DFT results

At the DFT (r2SCAN) level, YAlS3 (Pnma) shows a r2SCAN gap without the coupling of 2.69 eV.